Computed values

PET-MAD-S 1.6 (machine-learned potential) gives B5N4P (space group Imm2) a lowest ω_opt(Γ) (< 0 if imaginary) of 324.4 1/cm. r2SCAN predicts that Ca2NiPt4Sn3 intermetallic (space group P-4m2) has a small-sphere absorption in water over the 400–700 nm range of 25 μm²/μm³ and a small-sphere absorption in water over the 700–1350 nm range of 5.8 μm²/μm³. PBEsol predicts that CaYPd4Ga2 (space group P-6m2) has a density of states N(E) averaged over approximately E_F ± 0.4 eV of 0.482 states/eV per atom. r2SCAN gives a small hole polaron in wolframite-type scandium tantalate (space group P2/c) an E_trap of 0.59 eV, a level energy relative to the VBM (E − E_VBM) of 1.75 eV, a strain energy of the distorted lattice of 1.16 eV and a hopping barrier of 0.15 eV. r2SCAN+rVV10 gives C17H15N2O3P (space group P-1) a nearest-neighbour bond length d(H–N) of 1.02 Å, a nearest-neighbour bond length d(C–H) of 1.08 Å, a nearest-neighbour bond length d(C–O) of 1.23 Å, a nearest-neighbour spacing d(C–C) of 1.36 Å and a nearest-neighbour bond length d(P–O) of 1.49 Å. r2SCAN+rVV10 predicts that Sr2PtAs2 (space group C2/m) has an interband ε_2 averaged over 800–2500 nm of 11. r2SCAN predicts that Ti2Pd3Au4 intermetallic (space group C2/m) has an ε_2^inter(0.5 eV) of 49, an ε_2^inter(0.75 eV) of 32, an ε_2^inter(1 eV) of 30, an ε_2^inter(1.25 eV) of 32, an ε_2^inter(1.5 eV) of 29 and an ε_2^inter(2 eV) of 27. r2SCAN+rVV10 predicts that Ag3Bi3TiSe8 (space group R-3m) has a nearest-neighbour bond length d(Ti–Se) of 2.62 Å, a nearest-neighbour bond length d(Ag–Se) of 2.80 Å and a nearest-neighbour bond length d(Bi–Se) of 2.92 Å.